[r²SCAN+rVV10] orthorhombic Si2N2O(110) with a cubic Au(110) overlayer, lattice match 3 (remark: this method failed a lab check: work of separation): work of separation = 1.30 J/m²
[GGA-PBEsol] orthorhombic TaNb2 (Cmmm): D(E) averaged from about 0.2 eV below to about 0.2 eV above E_F = 1.442 states/eV per atom, Voigt–Reuss–Hill shear modulus = 46.59 GPa, Hill-averaged Young's modulus = 129.3 GPa, isotropically averaged Drude plasma energy = 8.234 eV, mean ρ_0 × λ over crystal directions = 4.463 10⁻¹⁶ Ω m², Poisson's ratio (Voigt–Reuss–Hill average) = 0.387
[r²SCAN] cubic MoNi2 (Fd-3m), using the NbNi2 cell parameters: lowest optical-branch frequency at the BZ center (negative for an imaginary mode) = 70.89 cm-1
[PBE0] Si2N2O (Cmc21), vacancy of Si next to interstitial H (remark: the host may rearrange around v_Si–H_i(0); the host may rearrange around v_Si–H_i(-1); v_Si–H_i(0) may not be converged): metastable E(0/−1) - E_VBM = 2.38 eV